First-principles data

- tetragonal Si2H2S3 (P-421c): r2SCAN+rVV10 unit cell volume (28 atoms) 512.1 Å³, volume per atom 18.29 Å³
- trigonal ordered K0.5Na0.5AuTe (P-3m1): PBEsol conventional cell volume 169.1 Å³, number of atoms in the cell 6
- orthorhombic SrLaScO4 (Cmc21): HSE06 unit cell volume (28 atoms) 411.3 Å³
- PtAu (P63/mmc): PBEsol volume of the unit cell 63.89 Å³, number of formula units Z 2
- monoclinic RbCaCdBr5 (C2/c): r2SCAN+rVV10 conventional cell volume 1138 Å³, number of atoms in the cell 32
- BaCa2Ag (P4/mmm): HSE06 cell volume 158.7 Å³, number of formula units Z 1
- KCuTe (P63/mmc): r2SCAN volume of the unit cell 171.8 Å³, number of atoms in the cell 6
- orthorhombic Cd2HgZnSeTe3 (Pmm2): r2SCAN conventional cell volume 254.6 Å³, number of formula units Z 1
- Mo (Im-3m): MEAM (force field) unit-cell volume 31.15 Å³, number of atoms in the cell 2
- Ca2P2O7 (C2/m): MACE-MPA-0+D3(BJ) (machine-learned potential) unit cell volume (22 atoms) 289.2 Å³
- α-BiB3O6: PBEsol conventional cell volume 231.8 Å³, number of atoms in the cell 20, volume per atom 11.59 Å³
- B2 ScRu (Pm-3m): HSEsol unit cell volume (Z = 1) 31.52 Å³
- monoclinic Ta2AsPO10 (C2): PBEsol volume of the unit cell 372.9 Å³, number of atoms in the cell 28
- monoclinic Zr2CoGe2 (C2/m): r2SCAN unit cell volume (Z = 4) 338.0 Å³, volume per atom 16.90 Å³
- orthorhombic Cd2ZnSeTe2 (Cmc21): PBEsol+D3(BJ) conventional cell volume (24 atoms) 686.3 Å³
- rhombohedral In4AlSb5 (R3m): PET-OMAD-S (machine-learned potential) unit cell volume (hexagonal axes) 1004 Å³, number of formula units Z 3
- CaLa2Ag6 (P6/mmm): PBEsol unit cell volume 208.4 Å³, number of atoms in the cell 9, volume per atom 23.15 Å³
- rhombohedral ReRu (R-3m): PBEsol volume of the conventional unit cell (hexagonal axes) 83.97 Å³, number of atoms in the cell 6, volume per atom 13.99 Å³
- tetragonal KAgTe (P4/nmm): HSE06 conventional cell volume 185.9 Å³, number of atoms in the cell 6
- orthorhombic Y4BSeS2 (Cmmm): PET-OMat-S (machine-learned potential) unit cell volume 344.9 Å³, number of atoms in the cell 16
- Cs4BeAs2 (R-3m): PET-OMat-S+D3(BJ) (machine-learned potential) cell volume (hexagonal axes, Z = 3) 885.1 Å³, volume per atom 42.15 Å³
- cubic AuBe (Pm-3m): PBEsol volume of the conventional unit cell (Z = 1) 25.41 Å³
- triclinic Nb4O9(O2) (P1): r2SCAN unit cell volume (Z = 1) 175.7 Å³, volume per atom 11.71 Å³
- triclinic NbCrPt14 (P-1): MACE-MPA-0 (machine-learned potential) cell volume 249.9 Å³, number of formula units Z 1